First-principles data

compound, space group, functional, remark, result
Sr5O4Te, "Cmmm, orthorhombic", DFT (r2SCAN), -, magnetic moment 0.00 μB per formula unit
MnCaSi, "P4/nmm, tetragonal", DFT (r2SCAN), other calculations of this phase find no net moment, total spin moment per formula unit 2.30 μB